First-principles data

VLiK2Se4 (No. 70) by r2SCAN+rVV10 shifted to the HSE06 gap → calculated absorption onset relative to the band gap 0.10 eV, direct optical absorption onset E_onset at 10 μm⁻¹ 2.64 eV, linear absorption coefficient (direct transitions, 589 nm) 0.65 per μm, ideal solar conversion efficiency of a 0.5 micron thick PV cell without phonon-assisted absorption 19.8 %
Ti2WO6 (C2/m) by r2SCAN+U shifted to the HSE06 gap → calculated absorption onset relative to the band gap 0.75 eV, direct optical absorption onset E_onset at 10 μm⁻¹ 1.45 eV, linear absorption coefficient (direct transitions, 589 nm) 9.9 per μm, ideal solar conversion efficiency of a 0.5 micron thick PV cell without phonon-assisted absorption 1.2 %